Computed values

## CuPtNb6 [Pm-3]
DFT (PBEsol) results
total magnetic moment: 0.00 μB/formula unit

## Rb2VI5Br [Fmm2]
r²SCAN+U+rVV10 results
total spin moment per formula unit: 0.00 μB